Computed values

| Formula | Space group | Method | Result |
|---|---|---|---|
| SmCdSn | P6$_3$/mmc, no. 194 | r²SCAN | unit cell volume 317.4 Å³; number of formula units Z 4 |
| BaAlBO$_3$F$_2$ | P$\bar{6}$2c, no. 190 | GGA-PBEsol | cell volume 191.1 Å³; number of formula units Z 2 |
| MnFeAl12 | Amm2 | r²SCAN | cell volume (Z = 2) 416.1 Å³ |
| Cu$_2$Br$_3$ | Cc, no. 9 | r2SCAN+rVV10 | volume of the conventional unit cell (20 atoms) 484.6 Å³ |